Calculated properties

r2SCAN gives DyCu2In [Fm-3m] an energy above the convex hull of 30 meV per atom, a D(EF) of 0.32 per eV per atom, a bare electronic specific heat coefficient γ of 3.04 mJ/(mol K²) and a volumetric mass density of 9.47 g/cm^3.
r2SCAN gives Ca2Au5Al2 [P4/mmm] an energy above the convex hull of 86 meV per atom, an E_coh of 3.79 eV/atom, a D(EF) of 0.33 per eV per atom, a bare electronic specific heat coefficient γ of 7.02 mJ/(mol K²), a volumetric mass density of 10.16 g/cm^3 and a formation energy per atom including spin-orbit coupling of -0.633 eV/atom.
r2SCAN predicts that LuPt2Si [Pnma] has an energy above the convex hull of 0.0 meV per atom, an E_coh of 6.33 eV/atom, a D(EF) of 0.34 per eV per atom, a bare electronic specific heat coefficient γ of 3.20 mJ/(mol K²), a volumetric mass density of 14.63 g/cm^3 and a formation energy per atom including spin-orbit coupling of -1.216 eV/atom.
r2SCAN predicts that Pd4Au4In [I4/mmm] has an energy above the convex hull of 19 meV per atom, an E_coh of 3.87 eV/atom, a D(EF) of 0.36 per eV per atom, a bare electronic specific heat coefficient γ of 7.65 mJ/(mol K²), a volumetric mass density of 14.84 g/cm^3 and a formation energy per atom including spin-orbit coupling of -0.267 eV/atom.
r2SCAN gives PdInGa5 [P4/mmm] an energy above the convex hull of 156 meV per atom, an E_coh of 3.01 eV/atom, a D(EF) of 0.41 per eV per atom, a bare electronic specific heat coefficient γ of 6.72 mJ/(mol K²) and a volumetric mass density of 7.09 g/cm^3.
r²SCAN+rVV10 predicts that ScTe5 [Cm] has an energy above the convex hull of 100 meV per atom, an E_coh of 3.29 eV/atom, a D(EF) of 0.24 per eV per atom, a bare electronic specific heat coefficient γ of 3.36 mJ/(mol K²), a volumetric mass density of 6.24 g/cm^3 and a formation energy per atom including spin-orbit coupling of -0.499 eV/atom.
r2SCAN gives YSc2Hf [R3m] an energy above the convex hull of 104 meV per atom, an E_coh of 4.53 eV/atom, a D(EF) of 0.83 per eV per atom, a bare electronic specific heat coefficient γ of 7.80 mJ/(mol K²), a volumetric mass density of 5.69 g/cm^3 and a formation energy per atom including spin-orbit coupling of 0.099 eV/atom.
r2SCAN gives Ca2Ni3IrSn4 [P-4m2] an energy above the convex hull of 47 meV per atom, an E_coh of 4.25 eV/atom, a D(EF) of 0.45 per eV per atom, a bare electronic specific heat coefficient γ of 10.5 mJ/(mol K²), a volumetric mass density of 7.66 g/cm^3 and a formation energy per atom including spin-orbit coupling of -0.415 eV/atom.